Simulation summary

* Zn₇Mo₁₅TcO₅₂(PO₄) (space group P1, #1): r²SCAN (remark: the magnetic order is undecided) max. atomic moment 2.10 μ_B, μ_0M_s 0.03 T, FM stabilisation energy against the most favourable competing order 0.0 meV per magnetic atom